At the PBEsol+DMFT level, Co2Ru3Ta in P-6m2 shows a linear specific heat coefficient γ of 44.250 mJ/(mol K²).
At the PET-MAD, harmonic, at constant volume, on a structure that the potential relaxed and DFT didn't level, SrAu4S3 in P21/m shows a constant-volume heat capacity C_V at 298 K (MLIP, harmonic approximation) of 186.4 J/(mol K).
At the r2SCAN meta-GGA level, NiPd3Cu2 in Cmmm shows an E_above_hull of 16 meV/atom, an E_coh of 4.20 eV atom⁻¹, a density of states at the Fermi level of 0.44 per eV per atom, a bare Sommerfeld coefficient of 6.24 mJ/(mol K²) and a density ρ of 10.58 g cm⁻³.
At the r²SCAN+rVV10 level, BaInAlTe4 in P4/nbm shows an entropy of lattice vibrations at 50 K of 63.7 J/(mol K), an entropy of lattice vibrations at 100 K of 141.4 J/(mol K), an entropy of lattice vibrations at 200 K of 244.3 J/(mol K), an entropy of lattice vibrations at 298 K of 310.1 J/(mol K), an entropy of lattice vibrations at 600 K of 429.8 J/(mol K) and an entropy of lattice vibrations at 1000 K of 518.0 J/(mol K).
At the r2SCAN meta-GGA level, TaGaZn2N4 in Pmn21 shows a heat capacity C_v at 50 K of 25.6 J/(mol K), a heat capacity C_v at 100 K of 66.4 J/(mol K), a heat capacity C_v at 200 K of 116.8 J/(mol K), a heat capacity C_v at 298 K of 148.0 J/(mol K), a heat capacity C_v at 600 K of 183.2 J/(mol K) and a heat capacity C_v at 1000 K of 192.8 J/(mol K).
At the r2SCAN meta-GGA level, AlCoNi2 in F-43m shows an E_above_hull of 111 meV/atom, an E_coh of 4.68 eV atom⁻¹, a density of states at the Fermi level of 0.88 per eV per atom, a bare Sommerfeld coefficient of 8.28 mJ/(mol K²) and a density ρ of 7.49 g cm⁻³.
At the PBEsol+DMFT level, PdTi2ZrO in I4/mcm shows a linear specific heat coefficient γ of 13.890 mJ/(mol K²).
At the r2SCAN meta-GGA level, NiPrSb2 in P4/nmm (remark: 4f levels left out) shows an E_above_hull of 44 meV/atom, a density of states at the Fermi level of 0.57 per eV per atom, a bare Sommerfeld coefficient of 5.32 mJ/(mol K²), a density ρ of 7.67 g cm⁻³ and a formation energy per atom including spin-orbit coupling of -0.805 eV atom⁻¹.